Computed values

Within DFT (r2SCAN), TaIrAl (I4mm, no. 107) is found to have an ε_1 at 633 nm of 13 and an imaginary dielectric function ε_2(633 nm) of 20.
Within DFT (r2SCAN), Li6CrH8 (Fm-3m, no. 225) is found to have an ε_1 at 633 nm of 2.9 and an imaginary dielectric function ε_2(633 nm) of 0.53.
Within DFT (r2SCAN), Cr3N2 (R-3c) is found to have an ε_1 at 633 nm of 2.9 and an imaginary dielectric function ε_2(633 nm) of 23.
Within DFT (r2SCAN), Au7Zn5 (C2/m, no. 12) is found to have an ε_1 at 633 nm of -16 and an imaginary dielectric function ε_2(633 nm) of 12.
Within DFT (r2SCAN), Y8As3PS3 (R-3m) is found to have an ε_1 at 633 nm of 0.83 and an imaginary dielectric function ε_2(633 nm) of 3.9.
Within DFT (r2SCAN), Ba2In2Sn (C2/m) is found to have an ε_1 at 633 nm of 2.6 and an imaginary dielectric function ε_2(633 nm) of 15.
Within DFT (r2SCAN), HfTiSnC (P-6m2, no. 187) is found to have an ε_1 at 633 nm of 4.9 and an imaginary dielectric function ε_2(633 nm) of 17.
CaHfIr2Al (I-4m2, no. 119) was studied in DFT (r2SCAN), where its ε_1 at 633 nm equals 2.2 and its imaginary dielectric function ε_2(633 nm) equals 17.
MnTeO2 (R-3m) was studied in r2SCAN+U, where its ε_1 at 633 nm equals -9.8 and its imaginary dielectric function ε_2(633 nm) equals 7.3.
Ba2Mg2GeSi (P4mm, no. 99) was studied in DFT (r2SCAN), where its ε_1 at 633 nm equals 17 and its imaginary dielectric function ε_2(633 nm) equals 21.
Within DFT (r2SCAN), LaPtCuAl5 (Imm2, no. 44) is found to have an ε_1 at 633 nm of 3.3 and an imaginary dielectric function ε_2(633 nm) of 29.
Within DFT (r2SCAN), Pd2Ag4Au3 (C2/m, no. 12) is found to have an ε_1 at 633 nm of -8.7 and an imaginary dielectric function ε_2(633 nm) of 12.